DFT results

## kesterite CZTS, 16 GPa
hybrid DFT (HSE06) results
electron band mass: 0.21 m₀

## Ba$_{2}$CmF$_{8}$ (space group C2/m)
DFT (r2SCAN) results
d$_{NN}$(Cm–F): 2.15 Å
NN Ba–F separation: 2.62 Å

## cubic ZrO$_{2}$ (110) (distorted by relaxation)/rutile RuO$_{2}$ (100) stack
r2SCAN+rVV10 results
remark: it rests on a soft mode; an idealized interface; this method failed its lab check
relaxed-ion inverse interface capacitance: 2.0 m²/F
interface contribution to EOT (relaxed ions): 0.7 Å

## Ag$_{3}$VO$_{4}$ (silver orthovanadate) (space group C2/c), mobile electrons
HSE06 + spin-orbit coupling results
maximum PF/τ at 300 K: 7.8 ×10¹⁰ W/(m K² s)
maximum PF/τ at 600 K: 19 ×10¹⁰ W/(m K² s)
maximum PF/τ at 900 K: 28 ×10¹⁰ W/(m K² s)

## tetragonal CuInS$_{2}$ (110)/orthorhombic YF$_{3}$ (010) stack
r2SCAN+rVV10 results
minimum interfacial distance: 2.13 Å

## Ti$_{3}$PtS$_{4}$Se$_{2}$Te$_{2}$ (space group P1), constrained to the Sn$_{3}$PtS$_{4}$Se$_{2}$Te$_{2}$ lattice
B3PW91 results
remark: doubtful: a control may not isolate what it is meant to, or may not be quite as described
calculated VBM–CBM gap: 1.41 eV

## TiGeSb (space group P4/nmm)
DFT (r2SCAN) results
ρ (I ∥ a) at 300 K: 19 μΩ-cm
c-axis resistivity at 300 K: 72 μΩ-cm

## LuZn$_{3}$As$_{3}$ (space group P6$_{3}$/mmc)
DFT (r2SCAN) results
enthalpy of formation: -0.63 eV/atom

## Na$_{2}$HgCl$_{4}$ (sodium tetrachloromercurate) (space group Cmmm)
r2SCAN+rVV10 results
bulk modulus B$_{0}$: 20 GPa

## Ca3Ag4In4 (space group Immm)
DFT (r2SCAN) results
electric field gradient (EFG) V$_{zz}$ at indium nuclei: -5.59 ×10²¹ V/m²
In-site field-gradient asymmetry parameter: 0.82
In quadrupolar coupling constant C$_{Q}$ (absolute value): 104 MHz
highest zero-field quadrupole resonance frequency of the In nuclei: 16.4 MHz

## CaFeSnF$_{6}$ (space group P4$_{2}$nm)
r2SCAN+U results
average Bader volume of Ca: 11.9 Å^3
average Bader volume of Fe: 10.6 Å^3
average Bader volume of Sn: 20.6 Å^3
average Bader volume of F: 16.4 Å^3

## AlN (aluminum nitride), interstitial chlorine (Cl$_{\mathrm{i}}$) diffusion, wurtzite, q=-1
hybrid DFT (HSE06) results
remark: r2SCAN's barrier changed by +0.32 eV from the smaller supercell to the larger, so it may not be converged in the cell's size; r2SCAN's value in the smaller cell, where this and the later corrections are taken, differs from the larger cell's by 0.33 eV; this method missed its lab check
migration barrier in the (0 0 1) plane: 1.12 eV